According to r2SCAN, a neutral P vacancy in MgCo6P4 in P-6m2 (site 3k at 0.81 0.19 0.5, P-rich) has an unrelaxed defect formation energy of 3.50 eV and a change in total magnetic moment of -1.6 μB.

According to r2SCAN, Pd3Zn2In2 in No. 12 has an ε2 at 3 eV excluding the intraband (Drude) term of 9.7 and an ε2 at 5 eV excluding the intraband (Drude) term of 6.5.

At the r²SCAN+rVV10 level, Tl3Cr2PuSe6 in C2/m shows a N(EF) of 0.079 per eV per atom.

At the HSE06 level, Mg3Mn2HgSe6 in P3m1 (remark: not the ground state) shows a calculated VBM–CBM gap of 1.55 eV.

According to r2SCAN, YZnAl in No. 194 has a cell volume per atom of 20.6 Å^3/atom.

According to r2SCAN, Ca4Mg in No. 87 has a N(EF) of 1.02 per eV per atom.

At the rev-vdW-DF2 level, Ta5Se2 in No. 139 shows a single-layer E_vac − E_VBM (E_vac − EF for a metal) of 4.06 eV, a vacuum level offset ΔE_vac between the two sides of an isolated layer of 0.00 eV, a calculated band gap shift of the free-standing single layer relative to the bulk of 0.00 eV and a 2D magnetization M2D of a freestanding layer of 0 μB per nm².

At the r²SCAN+rVV10 level, hexagonal MoP(10-10) grown on triclinic Ca2V2O7(101) (remark: this method failed a lab check: work of separation) shows a work of separation of 0.588 J/m².

According to HSE06, tantalum digermanide in No. 139 (keeping the MoGe2 lattice) has an average DOS within approximately ±0.2 eV of the Fermi level of 0.203 states/eV per atom and a Fermi velocity averaged over the Fermi surface of 10.24 10⁵ m/s.

According to r2SCAN, LaFe2Al in No. 51 has a Vzz at the La nucleus of 0.75 ×10²¹ V/m², an EFG asymmetry (La) of 0.44, a size of the La NMR quadrupolar coupling CQ of 3.73 MHz, a highest-frequency La NQR line of 0.784 MHz, a Vzz at the Al nucleus of 1.08 ×10²¹ V/m² and an EFG asymmetry (Al) of 0.42.

At the r2SCAN level, Sc2AgSn in P4/mmm shows a minimum scandium–silver bond distance d_min of 3.05 angstrom and a minimum scandium–tin bond distance d_min of 3.05 angstrom.

At the r2SCAN level, Sc8PTe3Se3 in R-3m shows a plasma frequency of 2.21 eV, a root-mean-square Fermi velocity of 3.30 ×10⁵ m/s, a ρ0λ product of 36.0 ×10⁻¹⁶ Ω m², a minimum plasma energy ħω_p of 1.49 eV, a maximum plasma frequency of 2.49 eV and a best-axis ρλ of 28.2 ×10⁻¹⁶ Ω m².

At the r2SCAN level, Li6O(PO4)Br in F-43m shows an average on-site force constant of Li of 71 N/m, an average on-site force constant of P of 1030 N/m, an average on-site force constant of O of 299 N/m and an average on-site force constant of Br of 47 N/m.

According to r²SCAN+rVV10, NbV2S6 in No. 12 has an average Nb Bader charge of 1.95 e, an average V Bader charge of 1.56 e and an average S Bader charge of -0.84 e.

According to r2SCAN, GaAl4P4As in R3m has a mh* (harmonic average over directions) of 0.356 m_e and a median optical transition energy of 5.095 eV.

At the r2SCAN level, Na2AgPbF6 in No. 146 shows a cell volume per atom of 15.2 Å^3/atom.

According to LAK, pyrochlore Sn2Ta2O7 has a formation energy per atom of -2.44 eV/atom.

According to r²SCAN+rVV10, ordered GaSb0.5P0.5 in No. 115 has an energy above the ground-state hull of 77 meV atom⁻¹, an atomization energy per atom of 3.39 eV/atom, a mass per unit volume of 5.05 g/cc and a ΔEf with SOC of -0.284 eV/atom.

At the r²SCAN+rVV10 level, C4H10Cl2N2NiO2 in P21/c shows a calculated smallest direct band-gap energy Eg,dir of 3.13 eV.

According to PBEsol, ZrTiPd in No. 129 has a softest optical mode frequency at q = 0 (negative if unstable) of 87.58 cm⁻¹.

At the r2SCAN level, BaSr2IF5 in P4/nmm shows a mass per unit volume of 4.66 g/cc and an atomization energy per atom of 5.12 eV/atom.

At the r2SCAN level, CsIrHF6 in No. 1 shows a size of the H NMR quadrupolar coupling CQ of 0.074 MHz and a highest-frequency H NQR line of 0.057 MHz.

At the r²SCAN+rVV10 level, tellurium chloride pentafluoride(2-11) surface in No. 1 shows an E_surf of 0.14 J/m².

At the r2SCAN level, Hf3Zn2Al in No. 123 shows a Hf 5d contribution to N(EF) in states per eV per Hf atom of 0.91, a Zn 3d contribution to N(EF) in states per eV per Zn atom of 0.013 and an Al 3p contribution to N(EF) in states per eV per Al atom of 0.11.

At the HSE06 level, KNaPrNbO5 in No. 129 (remark: 4f levels left out) shows a calculated VBM–CBM gap of 4.81 eV.

According to r2SCAN, MgBe2Se3 in No. 9 (remark: signs depend on the cell's orientation) has a clamped-ion electro-optic coefficient r33 of 0.50 pm/V, a clamped-ion electro-optic coefficient r11 of -0.48 pm/V, a clamped-ion electro-optic coefficient r21 of 0.44 pm/V, a clamped-ion electro-optic coefficient r62 of 0.45 pm/V, a clamped-ion electro-optic coefficient r42 of -0.33 pm/V and a clamped-ion electro-optic coefficient r51 of -0.32 pm/V.

At the r2SCAN level, H_O in amorphous O66.67Sn33.33 (site-averaged, electron reservoir at the VBM and atomic reservoirs of H2 and O2 molecules) (remark: the same calculation in HSE06 failed its lab check; a learned potential made the glass; only 2 of 6 sites gave a value) shows a ΔHf of the defect, charge state -1 of 5.57 eV.

At the r2SCAN level, the Mössbauer signal from 193Ir nuclei in TiIrGa in No. 189 shows a mean IS (vs. metallic Ir) of 0.70 mm/s.

According to r²SCAN+rVV10, monolayer α-In2Se3 (tetrahedral In down) in contact with TaN(110) (remark: the sheet didn't stay whole) has an unrelaxed work of separation W_sep of 4.426 J/m², a sheet-to-surface distance of 2.072 angstrom, a work function Φ of the contact of 4.307 eV and a vacuum-level shift ΔE_vac upon sheet adsorption of 1.136 eV.

According to r²SCAN+U shifted to the HSE06 gap, BiCoF5 in No. 15 has a refractive index for 589 nm light polarised parallel to the b-axis of 1.65, a RI at 589 nm (along c) of 1.65 and a refractive index at 589 nm normal to the bc plane of 1.69.

At the r²SCAN + spin-orbit coupling level, Rb2KSnF8 in P2/m shows a magnetocrystalline anisotropy constant of 0.011 MJ/m³ and a magnetic anisotropy energy (MAE) of 0.0079 meV per magnetic atom.

At the r²SCAN+rVV10 shifted to the HSE06 gap level, FrAs4O6Cl in No. 191 shows a direct-transition absorption onset at α = 1 × 10⁴ cm⁻¹ of 4.91 eV, a calculated optical absorption onset relative to Eg of 0.21 eV, a direct-transition absorption onset at α = 10 × 10⁴ cm⁻¹ of 4.98 eV, a linear absorption coefficient (direct transitions, 589 nm) of 0.00 per μm and a limiting efficiency of a 0.5-micrometre-thick solar cell based on the direct absorption spectrum of 0.0 %.